Mg4ZnTa3N8 (R-3m) | r2SCAN | ε2^inter(0.5 eV): 4.5 | ε2^inter(0.75 eV): 1.1 | ε2^inter(1 eV): 0.34 | ε2^inter(1.25 eV): 0.19 | ε2^inter(1.5 eV): 0.72 | ε2^inter(2 eV): 1.6
tetragonal Fr₄FeSbCl₁₂ (#123) | r2SCAN+U+rVV10 | Sb quadrupolar coupling constant CQ (absolute value): 6.42 MHz | highest Sb NQR frequency: 1.93 MHz
Ca2Sb2O7 (Imma), N on O's site, site 4e at 0 0.25 0.85, in the growth that favours it most | r2SCAN with HSE06 band edges | charge-state +2 formation energy (EF at the VB maximum): 1.17 eV | charge-state 0 formation energy (EF at the VB maximum): 3.38 eV | charge-state -1 formation energy (EF at the VB maximum): 5.16 eV
tetragonal K₂Li(NH₂)₃ (#84) | r2SCAN | linear pressure coefficient of Eg: 121 meV/GPa | computed band-gap deformation potential dE_g/d ln V: -2.36 eV | computed direct-gap volume deformation potential aV: -2.63 eV | K: 19.5 GPa